DFT results

Co2AlSi2 in P-3m1, point defect V_Co^{0} by r²SCAN with the RPA's correction → RPA-corrected cobalt vacancy formation energy 0.96 eV